Sr3VO5 (Pnma) by r2SCAN+U -> unit cell volume (36 atoms) 543.6 Å³
TiVCl6 (R-3) by GGA-PBE -> cell volume V (hexagonal axes) 542.2 Å³, number of atoms in the cell 24